Calculated properties

Ga2OSc4 [I4/mmm, #139] | GGA-PBEsol | bulk modulus 94 GPa
purple plague (Al2Au) [Fm-3m, #225], +4.5% shear strain between [001] and [110] | DFT-LDA | reflectance at 589 nm 25.87 % | refractive index at 589 nm 2.167 | extinction coefficient at 589 nm 1.290 | refractive index at 193 nm 0.827 | extinction coefficient at 193 nm 1.890
CsMgPuSe3 [Cmcm, #63] | r2SCAN+rVV10 | mean Bader charge (Cs) 0.81 e | mean Bader charge (Mg) 1.63 e | mean Bader charge (Pu) 1.73 e | mean Bader charge (Se) -1.39 e
TiNiP2 [Pnma] | r²SCAN | bulk modulus 154 GPa
BaS2 [C2/c, #15], F at the S position, in the growth that favours it most | r2SCAN+rVV10 with HSE06 band edges (remark: further charges may be stable) | formation energy with Fermi level at valence band top (charge +1) 0.79 eV | formation energy with Fermi level at valence band top (charge -1) 2.65 eV
Br4ClILa2 [Amm2, #38], +2.4% shear strain between [010] and [100] | r²SCAN | lowest optical phonon at the zone centre (negative if imaginary) 49.29 cm⁻¹ | mean electronic relative permittivity 3.943 | long-wavelength refractive index (mean over directions) 1.986
AuHfNb2 [P4mm, #99] | r²SCAN (remark: metallic, and in good metals electrons carry most of the heat) | bulk over shear modulus 3.34 | longitudinal sound speed 4.24 km/s | transverse sound speed 1.96 km/s | mean sound speed 2.21 km/s | Debye temperature 248 K | minimum lattice thermal conductivity 0.65 W/(m K)
B6Sb5P [P31m] | HSE (remark: doubtful: it includes the strain energy of another functional's geometry) | energy of formation 0.21 eV/atom
Cu2Ga2Se3Te [C2, #5], electrons | HSE06+SOC | highest power factor over relaxation time (300 K) 1.3 ×10¹⁰ W/(m K² s) | highest power factor over relaxation time (600 K) 4.1 ×10¹⁰ W/(m K² s) | highest power factor over relaxation time (900 K) 12 ×10¹⁰ W/(m K² s)
Cu2GeSTe3Zn [Cm, #8] | r2SCAN+rVV10 | bulk over shear modulus 2.21 | longitudinal sound speed 4.17 km/s | transverse sound speed 2.22 km/s | mean sound speed 2.48 km/s | Debye temperature 254 K | minimum lattice thermal conductivity 0.57 W/(m K)
Cr3MnTe8 [R-3m, #166] | r2SCAN+rVV10 | states at Fermi level with spin-orbit coupling 0.38 per eV per atom
ScInAl2N4 [P-4m2], at 5 GPa | GGA-PBEsol (remark: without LO-TO splitting) | top optical phonon 758 cm-1